Computed values

CaH2O7P2 (space group C2/c), Na on the Ca site (Na_Ca), in the growth limit that most favours this defect; r2SCAN with HSE06 band edges (remark: further charges may be stable); formation energy in the 0 charge state with the Fermi level at the valence band maximum: 0.91 eV; formation energy in the -1 charge state with the Fermi level at the valence band maximum: 3.36 eV
S3SnZr (space group Pnma), S-on-Sn antisite (S_Sn), in the growth limit that most favours this defect; r2SCAN+rVV10 with HSE06 band edges (remark: further charges may be stable); formation energy in the +2 charge state with the Fermi level at the valence band maximum: 1.42 eV; formation energy in the +1 charge state with the Fermi level at the valence band maximum: 1.83 eV; formation energy in the 0 charge state with the Fermi level at the valence band maximum: 2.11 eV